Simulation summary

compound & space group & theory & remark & result \\
\hline
tetragonal ordered Mg$_{0.4}$Hg$_{0.2}$Zn$_{0.4}$Se & I-4m2 & r2SCAN with spin–orbit coupling & - & undoped Seebeck coefficient (900 K) -560 μV/K \\
tetragonal Zr$_{2}$Ni$_{2}$GaSb & I-42d & HSE06 with spin–orbit coupling & - & undoped Seebeck coefficient (a, 600 K) -250 μV/K; undoped Seebeck coefficient (a, 900 K) -198 μV/K; undoped Seebeck coefficient (c, 600 K) -360 μV/K; undoped Seebeck coefficient (c, 900 K) -313 μV/K \\
IrSbS4 & C2/m & HSE06 with spin–orbit coupling & - & undoped Seebeck coefficient (900 K) 62 μV/K \\
beta-GaSe & - & HSE06 with spin–orbit coupling & - & undoped Seebeck coefficient (a, 900 K) -808 μV/K; undoped Seebeck coefficient (c, 900 K) 470 μV/K \\
monoclinic ordered SnSe$_{0.5}$S$_{1.5}$ & Cm & HSE06 with spin–orbit coupling & - & undoped Seebeck coefficient (900 K) -500 μV/K \\
Ag6MgF8 & R-3 & r2SCAN with spin–orbit coupling & The undoped crystal's own electrons and holes change the coefficient by 10 μV/K or more up to 10¹⁸ per cm³ at 600 K and up to 10²⁰ at 900 K, and the second set's often at heavier doping and lower temperature too. Those values, of which some even have their sign reversed, hang on the gap, and on giving electrons and holes the same relaxation time. r2SCAN usually makes a gap too narrow. HSE06 gives these bands a gap of 2.28 eV; The holes are so heavy that they may hop rather than move in bands, which the calculation assumes & undoped Seebeck coefficient (600 K) -762 μV/K; undoped Seebeck coefficient (900 K) -510 μV/K \\
BaAg2SnSe3S & P1 & HSE06 with spin–orbit coupling & - & undoped Seebeck coefficient (best conducting, 600 K) -253 μV/K; undoped Seebeck coefficient (best conducting, 900 K) -151 μV/K; undoped Seebeck coefficient (second, 600 K) 77 μV/K; undoped Seebeck coefficient (second, 900 K) 113 μV/K; undoped Seebeck coefficient (third, 600 K) -207 μV/K; undoped Seebeck coefficient (third, 900 K) -125 μV/K \\
orthorhombic NaCuZrS$_{3}$ & Cmcm & r2SCAN with spin–orbit coupling & The undoped crystal's own electrons and holes change the coefficient by 10 μV/K or more up to 10¹⁸ per cm³ at 600 K and up to 10¹⁹ at 900 K, and the second set's often at heavier doping and lower temperature too. Those values hang on the gap, and on giving electrons and holes the same relaxation time. r2SCAN usually makes a gap too narrow. HSE06 gives these bands a gap of 1.40 eV & undoped Seebeck coefficient (600 K) 30 μV/K \\
orthorhombic Cu$_{2}$HgSnS$_{4}$ & Pmn2$_{1}$ & HSE06 with spin–orbit coupling & - & undoped Seebeck coefficient (600 K) -480 μV/K; undoped Seebeck coefficient (900 K) -316 μV/K \\
monoclinic TlBSe$_{3}$ & Cc & r2SCAN with spin–orbit coupling & The undoped crystal's own electrons and holes change the coefficient by 10 μV/K or more up to 10¹⁸ per cm³ at 900 K, and the second set's often at heavier doping and lower temperature too. Those values hang on the gap, and on giving electrons and holes the same relaxation time. r2SCAN usually makes a gap too narrow. HSE06 gives these bands a gap of 1.56 eV & undoped Seebeck coefficient (best conducting, 600 K) -799 μV/K; undoped Seebeck coefficient (best conducting, 900 K) -524 μV/K; undoped Seebeck coefficient (second, 600 K) -453 μV/K; undoped Seebeck coefficient (second, 900 K) -316 μV/K; undoped Seebeck coefficient (third, 600 K) 66 μV/K; undoped Seebeck coefficient (third, 900 K) 89 μV/K \\
monoclinic BeP$_{2}$ & C2/c & r2SCAN with spin–orbit coupling & The undoped crystal's own electrons and holes change the coefficient by 10 μV/K or more up to 10¹⁸ per cm³ at 900 K, and the second set's often at heavier doping and lower temperature too. Those values hang on the gap, and on giving electrons and holes the same relaxation time. r2SCAN usually makes a gap too narrow. HSE06 gives these bands a gap of 1.53 eV & undoped Seebeck coefficient (600 K) 55 μV/K; undoped Seebeck coefficient (900 K) 45 μV/K \\
tetragonal mercury beryllium telluride (HgBeTe₂) & I4̄2d, tetragonal & HSE06 with spin–orbit coupling & - & undoped Seebeck coefficient (900 K) -171 μV/K \\
pyrite-type NiP$_{2}$ & - & HSE06 with spin–orbit coupling & - & undoped Seebeck coefficient (300 K) 108 μV/K; undoped Seebeck coefficient (600 K) 112 μV/K; undoped Seebeck coefficient (900 K) 111 μV/K \\
6-MnP$_{4}$ & P-1 & r2SCAN with spin–orbit coupling & The undoped crystal's own electrons and holes change the coefficient by 10 μV/K or more up to 10¹⁸ per cm³ at 600 K and up to 10¹⁹ at 900 K, and the second set's often at heavier doping and lower temperature too. Those values hang on the gap, and on giving electrons and holes the same relaxation time. r2SCAN usually makes a gap too narrow & undoped Seebeck coefficient (best conducting, 600 K) 249 μV/K; undoped Seebeck coefficient (best conducting, 900 K) 270 μV/K; undoped Seebeck coefficient (second, 600 K) 91 μV/K \\
CaAl2Si2-type BaCd$_{2}$As$_{2}$ & P-3m1 & r2SCAN with spin–orbit coupling & The undoped crystal's own electrons and holes change the coefficient by 10 μV/K or more up to 10¹⁹ per cm³ at 900 K, and the second set's often at heavier doping and lower temperature too. Those values hang on the gap, and on giving electrons and holes the same relaxation time. r2SCAN usually makes a gap too narrow. HSE06 gives these bands a gap of 0.88 eV & undoped Seebeck coefficient (600 K) -332 μV/K; undoped Seebeck coefficient (900 K) -228 μV/K \\
hexagonal LaMgGa & P-62m & HSE06 with spin–orbit coupling & - & undoped Seebeck coefficient (a, 300 K) 10 μV/K; undoped Seebeck coefficient (a, 600 K) 18 μV/K; undoped Seebeck coefficient (a, 900 K) 7 μV/K; undoped Seebeck coefficient (c, 300 K) -31 μV/K; undoped Seebeck coefficient (c, 600 K) -27 μV/K; undoped Seebeck coefficient (c, 900 K) -8 μV/K \\
orthorhombic SrCaZnSb$_{2}$ & Cmc2$_{1}$ & HSE06 with spin–orbit coupling & - & undoped Seebeck coefficient (600 K) -41 μV/K; undoped Seebeck coefficient (900 K) -47 μV/K \\
B1 CaPo & - & HSE06 with spin–orbit coupling & - & undoped Seebeck coefficient (900 K) -61 μV/K \\
monoclinic HfTi$_{2}$Ni$_{4}$As$_{4}$ & Pm & HSE06 with spin–orbit coupling & - & undoped Seebeck coefficient (third, 300 K) -16 μV/K; undoped Seebeck coefficient (third, 600 K) -31 μV/K; undoped Seebeck coefficient (third, 900 K) -37 μV/K \\
monoclinic YAgSeS & P2$_{1}$ & r2SCAN with spin–orbit coupling & - & undoped Seebeck coefficient (best conducting, 900 K) -330 μV/K; undoped Seebeck coefficient (second, 900 K) 120 μV/K; undoped Seebeck coefficient (third, 900 K) -65 μV/K \\
monoclinic Li$_{4}$Ba$_{3}$Sn$_{8}$ & C2/m & r2SCAN with spin–orbit coupling & The undoped crystal's own electrons and holes change the coefficient by 10 μV/K or more up to 10²⁰ per cm³ at 300 K, up to 10²¹ at 600 K and up to 10²¹ at 900 K, and the second set's often at heavier doping and lower temperature too. Those values, of which some even have their sign reversed, hang on the overlap, and on giving electrons and holes the same relaxation time. r2SCAN can close a real gap. HSE06 gives these bands no gap & undoped Seebeck coefficient (third, 300 K) -10 μV/K; undoped Seebeck coefficient (third, 600 K) 0 μV/K; undoped Seebeck coefficient (third, 900 K) 17 μV/K \\
orthorhombic Sr$_{2}$Pd$_{3}$P$_{3}$ & Immm & r2SCAN with spin–orbit coupling & The undoped crystal's own electrons and holes change the coefficient by 10 μV/K or more up to 10²¹ per cm³ at 300 K, up to 10²¹ at 600 K and up to 10²¹ at 900 K, and the second set's often at heavier doping and lower temperature too. Those values, of which some even have their sign reversed, hang on the overlap, and on giving electrons and holes the same relaxation time. r2SCAN can close a real gap & undoped Seebeck coefficient (c, 300 K) 24 μV/K; undoped Seebeck coefficient (c, 600 K) 35 μV/K; undoped Seebeck coefficient (c, 900 K) 37 μV/K \\
monoclinic RhAs$_{2}$ & P2$_{1}$/c & r2SCAN with spin–orbit coupling & The undoped crystal's own electrons and holes change the coefficient by 10 μV/K or more up to 10¹⁹ per cm³ at 600 K and up to 10²⁰ at 900 K, and the second set's often at heavier doping and lower temperature too. Those values hang on the gap, and on giving electrons and holes the same relaxation time. r2SCAN usually makes a gap too narrow. HSE06 gives these bands a gap of 0.68 eV & undoped Seebeck coefficient (best conducting, 300 K) 271 μV/K; undoped Seebeck coefficient (best conducting, 600 K) 198 μV/K; undoped Seebeck coefficient (best conducting, 900 K) 125 μV/K; undoped Seebeck coefficient (second, 300 K) -416 μV/K; undoped Seebeck coefficient (second, 600 K) -20 μV/K; undoped Seebeck coefficient (second, 900 K) 23 μV/K \\
SnS & P-1 & r2SCAN with spin–orbit coupling & The undoped crystal's own electrons and holes change the coefficient by 10 μV/K or more up to 10¹⁸ per cm³ at 900 K, and the second set's often at heavier doping and lower temperature too. Those values hang on the gap, and on giving electrons and holes the same relaxation time. r2SCAN usually makes a gap too narrow. HSE06 gives these bands a gap of 0.99 eV & undoped Seebeck coefficient (best conducting, 600 K) -649 μV/K; undoped Seebeck coefficient (best conducting, 900 K) -486 μV/K; undoped Seebeck coefficient (second, 600 K) 522 μV/K; undoped Seebeck coefficient (second, 900 K) 346 μV/K; undoped Seebeck coefficient (third, 600 K) 189 μV/K; undoped Seebeck coefficient (third, 900 K) 71 μV/K \\